When KSmP4O12 (C2/c) is calculated with r2SCAN meta-GGA, the average partial charge on potassium by Bader partitioning is 0.91 e, the average partial charge on samarium by Bader partitioning is 2.40 e, the average partial charge on phosphorus by Bader partitioning is 3.88 e and the average partial charge on oxygen by Bader partitioning is -1.57 e.
We ran r2SCAN meta-GGA on trigonal Hg3Ba6Ra3Na5KAs6S6 (#157) and found that its total magnetic moment per atom is 0.00 Bohr magnetons per atom.